Calculated properties

GeAs2STe3 (space group R3m) | r²SCAN+rVV10 | lowest zone-center optical phonon frequency (negative if imaginary) 17.85 1/cm
AgZnCr4Se8 (space group F-43m) | r2SCAN | root-mean-square displacement of Ag along one axis at 0 K 0.044 Å | root-mean-square displacement of Zn along one axis at 0 K 0.048 Å | root-mean-square displacement of Cr along one axis at 0 K 0.044 Å | root-mean-square displacement of Se along one axis at 0 K 0.041 Å
Y2CoRu3 (space group R-3m) | r²SCAN + spin-orbit coupling | spin part of the magnetisation 0.11 T
CrP2S6 (space group R3), for T = 600 K | r²SCAN+rVV10 | cubic anharmonicity of the forces at classical thermal amplitudes as a percentage of the harmonic term 25 | percentage contribution of four-phonon processes to the scattering of heat-carrying phonons 10 | percentage of lattice thermal conductivity from wave-like tunnelling 3
Ba2OTe (space group P4/nmm), vacant O site (VO) | DD-RSH-CAM (remark: further charges may be stable) | (2+/+) charge transition level above the VBM 2.07 eV | (2+/+) charge transition level below the CBM 1.14 eV
hexagonal MoTe2(0001)/AlF3(0001) | r²SCAN+rVV10 with HSE06 band edges | ΔE_v (MoTe2 relative to AlF3) 9.12 eV | ΔE_c (MoTe2 relative to AlF3) -0.418 eV
C5H8ClN5O6 (space group P-1) | r²SCAN+rVV10 | n(N 2p) per atom summed over filled states 3.6 | DOS-weighted average of E − E_VBM over occupied N 2p states -6.37 eV | n(Cl 3p) per atom summed over filled states 1.4 | DOS-weighted average of E − E_VBM over occupied Cl 3p states -9.02 eV
BaCa2 (space group C2/m) | r2SCAN | cell volume per atom 50.4 A^3/atom
minyulite (KAl2(PO4)2(OH)·4H2O) | r²SCAN+rVV10 and r²SCAN | highest thickness-shear piezoelectric coupling K² 21.9 % | highest e_31,f under substrate clamping 0.56 C/m2 | largest piezoelectric energy harvesting (PEH) figure of merit 4.7 GPa
VMoRu (space group P4/nmm) | r2SCAN | nearest-neighbour bond length d(V–Ru) 2.51 Å | shortest Mo–Mo bond length 2.64 Å
ZnHgSe2 (space group P3m1) | HSE06 | lowest zone-center optical phonon frequency (negative if imaginary) 21.62 1/cm
Mn5Co (space group Amm2) | r2SCAN | cell volume per atom 10.3 A^3/atom
Cs2CeThSe4 (space group P2/m) | r²SCAN+rVV10 | E_f -1.90 eV per atom
Na6SnO5 (space group I4mm) | r2SCAN | nearest-neighbour bond length d(Sn–O) 2.00 Å | nearest-neighbour bond length d(Na–O) 2.20 Å
SrCaAg3 (space group Cmcm) | PBEsol | E_f -0.27 eV per atom
YZr2Co3 (space group P4/mmm) | r2SCAN | CIE L* 75 | a* (CIELAB colour) 0.00 | CIELAB yellow-blue coordinate b* -3 | chroma in the CIE L*a*b* colour space 3
TlAuI2 (space group C2/m), -0.5% uniaxial strain along [001] | SCAN+rVV10 | cell volume per atom 40.3 A^3/atom
thallium pentaphosphide (space group Pmc21) | r2SCAN | highest e_31,f under substrate clamping 0.25 C/m2 | largest piezoelectric energy harvesting (PEH) figure of merit 0.5 GPa
Mg2B2O5 (space group P-1) | the RPA on formation and cohesion (on r²SCAN's orbitals) | cohesive energy E_coh from ACFDT-RPA 5.82 eV per atom | random-phase-approximation (RPA) formation energy -2.91 eV per atom
Sc5As2S (space group Pnma), (011) surface | r2SCAN | surface energy σ 1.00 J m⁻²
VFeCo2 (space group P4/mmm) | r2SCAN | n(V 3d) per atom summed over filled states 3.9 | band center ε_3d − E_F of occupied V states -2.68 eV | n(Fe 3d) per atom summed over filled states 6.8 | band center ε_3d − E_F of occupied Fe states -2.92 eV | n(Co 3d) per atom summed over filled states 7.9 | band center ε_3d − E_F of occupied Co states -2.39 eV
BaPd2In5 (space group Immm) | r2SCAN | incompressibility 61 GPa
MgCdBr4 (space group R-3m) | r²SCAN+rVV10 | m*_DOS (electrons) 0.37 m_e | effective conduction band density of states (300 K) 5.5e+18 per cm³ | energy of the next conduction band above the lowest one 1.55 eV | valence-band hole effective mass 3.3 m_e | hole DOS mass m_dh 6.8 m_e | effective density of states in the valence band at 300 K 4.4e+20 per cm³
CsSm(CO3)2 (space group C2/c), N at the O position (NO), 8f (0.09, 0.38, 0.1) | r²SCAN with HSE06 band edges (remark: 4f levels left out) | (+/0) charge transition level below the CBM 5.61 eV | (0/-) charge transition level above the VBM 2.74 eV | (0/-) charge transition level below the CBM 3.31 eV
GaRuSbO6 (space group P42nm) | r2SCAN | magnitude of m_s(Ru) with SOC 1.13 μ_B
InSiSe3 (space group R-3) | r²SCAN+rVV10 | total magnetic moment per atom 0.00 μB per atom
Ti2VO4 (space group Cmmm), temperature: 300 | HSE06 | τ_4ph⁻¹/τ_tot⁻¹ for heat-carrying phonons at T = 300 K (HSE06, Boltzmann equation) 5.0 % | HSE06 BTE mean free path Λ_50 at 50% thermal conductivity accumulation at 300 K 54.0 nm
BaCu2SnSe4 (space group Ama2) | HSE06 | calculated band-gap energy 1.57 eV; vs measured: band gap 1.8 eV
Ca2CdUS6 (space group R3) | r²SCAN+rVV10 | average Bader volume per Ca atom 13.9 Å³ | average Bader volume per Cd atom 16.9 Å³ | average Bader volume per U atom 17.3 Å³ | average Bader volume per S atom 30.3 Å³
VCo3Pd2 (space group C2/m) | r2SCAN | theoretical density 9.57 g/cm^3 | formation energy with respect to competing phases 121 meV per atom | cohesive energy 4.54 eV per atom | D(E_F) 0.64 per eV per atom
MgPtBi (space group F-43m) | r2SCAN | theoretical density 10.53 g/cm^3 | cohesive energy 3.83 eV per atom | D(E_F) 0.37 per eV per atom
ZrTe2 (space group R-3m) | r²SCAN+D3(BJ) | lowest zone-center optical phonon frequency (negative if imaginary) 19.72 1/cm